r2SCAN and r2SCAN+rVV10 predicts that rhombohedral InTe (R3m) (remark: signs depend on the cell's orientation) has a r22^el of -3.39 pm/V, a r33^el of 0.13 pm/V, a r51^el of 0.24 pm/V and a r13^el of 0.22 pm/V.
r2SCAN meta-GGA predicts that monoclinic Sr2Al2GeO7 (P21) (remark: signs depend on the cell's orientation) has a r43^el of 0.11 pm/V, a r12^el of -0.06 pm/V, a r41^el of -0.11 pm/V, a r22^el of -0.17 pm/V, a r52^el of -0.11 pm/V and a r63^el of -0.11 pm/V.